DFT results

| crystal | symmetry | theory | average volume per atom [Å³ per atom] |
|---|---|---|---|
| PtPd3SiGe3 | Pm | DFT (LDA) | 15 |
| WMoNSi | Pmm2 | vdW-DF2 | 14 |
| Ti2Te2Se | R-3m | r2SCAN+rVV10 | 23 |
| Li2RhIr | P-6m2 | DFT-r2SCAN | 13 |